Compound & Symmetry & Functional & R2SCAN gap without the coupling [eV] \\
\hline
CsTlAgCl3 & #11 & r2SCAN & 3.44 \\
C4H14N12O2 & #14 & r2SCAN & 2.96 \\
Cu2HfSeS2 & #12 & r2SCAN & 0.51 \\